DFT (r2SCAN) run on BaCu₃Sb₂ in C2/m, No. 12 finished: net moment = 0.00 μB/formula unit
r2SCAN+rVV10 run on LaMg₃Sb₃ in P6₃/mmc, No. 194 finished: net moment = 0.00 μB/formula unit